{"formula": "NaCaMnO4", "sg": "Cmcm", "xc": "r²SCAN+U", "Curie Weiss temperature [K]": -0.95}